| Crystal | Space group | System | Theory | Electronic heat capacity coefficient γ [mJ/(mol K²)] |
|---|---|---|---|---|
| La2Ir2ZnPd | C2/m | - | PBEsol+DMFT | 5.070 |
| VP4 | C2/c, no. 15 | (100) plane strained biaxially by +1.5% | PBEsol+DMFT | 10.310 |
| Cu2SiSe4 | I-42m, no. 121 | (110) plane strained biaxially by +2.4% | PBEsol+DMFT | 13.811 |
| LaFeCN | P4/nmm | - | PBEsol+DMFT | 4.936 |
| Mo2V12SiGe | Fm-3, no. 202 | - | PBEsol+DMFT | 33.28 |
| Ga3AgTi4 | P4/mmm, no. 123 | - | PBEsol+DMFT | 22.848 |
| CaCuO2 | P4/mmm | -1% uniaxial strain along [100] | PBEsol+DMFT | 3.840 |
| Ti2SiPTe2 | P-4m2 | on the lattice of Hf2SiPTe2 | PBEsol+DMFT | 5.784 |
| TiNiCo2 | P4/mmm | at 5 GPa | PBEsol+DMFT | 17.940 |
| AlNiCoTa | R-3m, no. 166 | superlattice, 2/2 stacking | PBEsol+DMFT | 12.420 |
| Cr4BC | I422, no. 97 | - | PBEsol+DMFT | 15.030 |
| Fe2TiZrH2 | C2/m, no. 12 | - | PBEsol+DMFT | 13.170 |
| MoHf2N3 | Immm, no. 71 | - | PBEsol+DMFT | 5.586 |
| Cu2AgO4 | Imma, no. 74 | - | PBEsol+DMFT | 12.264 |
| Co5Mo(10-10) | P-62m, no. 189 | thickness t = 3.8 Å | PBEsol+DMFT | 201.18 |
| Ni2RhLu3 | P4/mmm, no. 123 | - | PBEsol+DMFT | 8.946 |